Zr4CoPdAs2 in Pm, No. 6 / DFT (r2SCAN) / energy above the convex hull: 62 meV per atom / crystal binding energy relative to isolated atoms: 5.55 eV per atom / Fermi-level density of states: 0.54 per eV per atom / Sommerfeld constant without mass enhancement: 10.24 mJ/(mol K²) / theoretical density: 7.66 g/cm³
NbNi2Te3 in P21/m / r2SCAN+rVV10 / energy above the convex hull: 0.0 meV per atom / crystal binding energy relative to isolated atoms: 4.44 eV per atom / Fermi-level density of states: 0.42 per eV per atom / Sommerfeld constant without mass enhancement: 5.94 mJ/(mol K²) / theoretical density: 7.20 g/cm³ / formation energy per atom including spin-orbit coupling: -0.415 eV per atom
SrAg4In4 in I4/m, No. 87 / DFT (r2SCAN) / energy above the convex hull: 123 meV per atom / crystal binding energy relative to isolated atoms: 2.67 eV per atom / Fermi-level density of states: 0.31 per eV per atom / Sommerfeld constant without mass enhancement: 6.66 mJ/(mol K²) / theoretical density: 7.54 g/cm³
CuMnSe2 in P1, No. 1 / DFT (r2SCAN) / energy above the convex hull: 64 meV per atom / crystal binding energy relative to isolated atoms: 3.56 eV per atom / Fermi-level density of states: 0.33 per eV per atom / Sommerfeld constant without mass enhancement: 3.08 mJ/(mol K²) / theoretical density: 5.68 g/cm³
Y4CuAg3 in P4/mmm, No. 123 / DFT (r2SCAN) / energy above the convex hull: 8 meV per atom / crystal binding energy relative to isolated atoms: 3.92 eV per atom / Fermi-level density of states: 0.55 per eV per atom / Sommerfeld constant without mass enhancement: 10.40 mJ/(mol K²) / theoretical density: 6.68 g/cm³
La2Mg2Ru in I4/mmm / DFT (r2SCAN) / energy above the convex hull: 96 meV per atom / crystal binding energy relative to isolated atoms: 3.66 eV per atom / Fermi-level density of states: 0.72 per eV per atom / Sommerfeld constant without mass enhancement: 8.45 mJ/(mol K²) / theoretical density: 5.38 g/cm³
Zr2NbPt in P4/mmm, No. 123 / DFT (r2SCAN) / energy above the convex hull: 64 meV per atom / crystal binding energy relative to isolated atoms: 6.43 eV per atom / Fermi-level density of states: 0.75 per eV per atom / Sommerfeld constant without mass enhancement: 7.08 mJ/(mol K²) / theoretical density: 10.14 g/cm³ / formation energy per atom including spin-orbit coupling: -0.547 eV per atom
Sr3Pd3Si2 in Pnma, No. 62 / DFT (r2SCAN) / energy above the convex hull: 19 meV per atom / crystal binding energy relative to isolated atoms: 4.13 eV per atom / Fermi-level density of states: 0.39 per eV per atom / Sommerfeld constant without mass enhancement: 7.36 mJ/(mol K²) / theoretical density: 5.68 g/cm³
U2C2S in C2/c, No. 15 / DFT (r2SCAN) / energy above the convex hull: 0.0 meV per atom / crystal binding energy relative to isolated atoms: 6.74 eV per atom / Fermi-level density of states: 0.55 per eV per atom / Sommerfeld constant without mass enhancement: 6.50 mJ/(mol K²) / theoretical density: 10.35 g/cm³ / formation energy per atom including spin-orbit coupling: -0.934 eV per atom
YIrPdGe2 in I-4m2, No. 119 / DFT (r2SCAN) / energy above the convex hull: 68 meV per atom / crystal binding energy relative to isolated atoms: 5.40 eV per atom / Fermi-level density of states: 0.49 per eV per atom / Sommerfeld constant without mass enhancement: 5.75 mJ/(mol K²) / theoretical density: 9.92 g/cm³ / formation energy per atom including spin-orbit coupling: -0.770 eV per atom
Rh2In in Pnma, No. 62 / DFT (r2SCAN) / energy above the convex hull: 98 meV per atom / crystal binding energy relative to isolated atoms: 4.67 eV per atom / Fermi-level density of states: 0.93 per eV per atom / Sommerfeld constant without mass enhancement: 6.57 mJ/(mol K²) / theoretical density: 11.35 g/cm³
MnAuSn in F-43m, No. 216 / DFT (r2SCAN) / energy above the convex hull: 0.0 meV per atom / crystal binding energy relative to isolated atoms: 3.56 eV per atom / Fermi-level density of states: 0.28 per eV per atom / Sommerfeld constant without mass enhancement: 1.95 mJ/(mol K²) / theoretical density: 9.64 g/cm³ / formation energy per atom including spin-orbit coupling: -0.283 eV per atom
Pd5PtIn2 in Pbam, No. 55 / DFT (r2SCAN) / energy above the convex hull: 23 meV per atom / crystal binding energy relative to isolated atoms: 4.34 eV per atom / Fermi-level density of states: 0.75 per eV per atom / Sommerfeld constant without mass enhancement: 14.16 mJ/(mol K²) / theoretical density: 12.4 g/cm³ / formation energy per atom including spin-orbit coupling: -0.461 eV per atom
Fe6CoIr in P4/mmm, No. 123 / DFT (r2SCAN) / energy above the convex hull: 10 meV per atom / crystal binding energy relative to isolated atoms: 5.12 eV per atom / Fermi-level density of states: 0.31 per eV per atom / Sommerfeld constant without mass enhancement: 5.84 mJ/(mol K²) / theoretical density: 10.06 g/cm³ / formation energy per atom including spin-orbit coupling: -0.140 eV per atom
BaSrGa2Ge2 in P-3m1, No. 164 / DFT (r2SCAN) / energy above the convex hull: 6 meV per atom / crystal binding energy relative to isolated atoms: 3.52 eV per atom / Fermi-level density of states: 0.38 per eV per atom / Sommerfeld constant without mass enhancement: 5.34 mJ/(mol K²) / theoretical density: 5.35 g/cm³
Sc3Ni6Ga2 in Im-3m / DFT (r2SCAN) / energy above the convex hull: 0.0 meV per atom / crystal binding energy relative to isolated atoms: 4.73 eV per atom / Fermi-level density of states: 0.57 per eV per atom / Sommerfeld constant without mass enhancement: 14.7 mJ/(mol K²) / theoretical density: 6.68 g/cm³
RbTl2IrBr8 in P2/m / r2SCAN+rVV10 / energy above the convex hull: 71 meV per atom / crystal binding energy relative to isolated atoms: 2.85 eV per atom / Fermi-level density of states: 0.48 per eV per atom / Sommerfeld constant without mass enhancement: 13.7 mJ/(mol K²) / theoretical density: 5.81 g/cm³ / formation energy per atom including spin-orbit coupling: -0.752 eV per atom
LaYPd4Ge2 in P-6m2 / DFT (r2SCAN) / energy above the convex hull: 98 meV per atom / crystal binding energy relative to isolated atoms: 4.86 eV per atom / Fermi-level density of states: 0.58 per eV per atom / Sommerfeld constant without mass enhancement: 10.96 mJ/(mol K²) / theoretical density: 8.48 g/cm³
ZnSe in Fm-3m / DFT (r2SCAN) / energy above the convex hull: 319 meV per atom / crystal binding energy relative to isolated atoms: 2.53 eV per atom / Fermi-level density of states: 0.23 per eV per atom / Sommerfeld constant without mass enhancement: 1.08 mJ/(mol K²) / theoretical density: 6.38 g/cm³; vs expt.: ZnSe (sphalerite, F-43m): density = 5.28 g/cm³; ZnSe (zincblende, F-43m): cohesive energy = 2.7 eV per atom
La3Mg2In4 in C2/m, No. 12 / DFT (r2SCAN) / energy above the convex hull: 22 meV per atom / crystal binding energy relative to isolated atoms: 3.32 eV per atom / Fermi-level density of states: 0.54 per eV per atom / Sommerfeld constant without mass enhancement: 11.43 mJ/(mol K²) / theoretical density: 5.93 g/cm³
DyCd in Pm-3m / DFT (r2SCAN) / energy above the convex hull: 0.0 meV per atom / Fermi-level density of states: 0.93 per eV per atom / Sommerfeld constant without mass enhancement: 4.36 mJ/(mol K²) / theoretical density: 8.87 g/cm³
Tb5Mn2O12 in C2/m, No. 12 / r2SCAN+U / energy above the convex hull: 4 meV per atom / Fermi-level density of states: 0.37 per eV per atom / Sommerfeld constant without mass enhancement: 16.7 mJ/(mol K²) / theoretical density: 7.50 g/cm³ / net magnetic moment excluding 4f moments: 5 μB per formula unit
LaNi9In2 in P4/mbm, No. 127 / DFT (r2SCAN) / energy above the convex hull: 0.0 meV per atom / crystal binding energy relative to isolated atoms: 4.41 eV per atom / Fermi-level density of states: 0.78 per eV per atom / Sommerfeld constant without mass enhancement: 22.1 mJ/(mol K²) / theoretical density: 8.99 g/cm³
CuNi4S8 in F-43m / DFT (r2SCAN) / energy above the convex hull: 52 meV per atom / crystal binding energy relative to isolated atoms: 3.93 eV per atom / Fermi-level density of states: 0.41 per eV per atom / Sommerfeld constant without mass enhancement: 12.5 mJ/(mol K²) / theoretical density: 4.34 g/cm³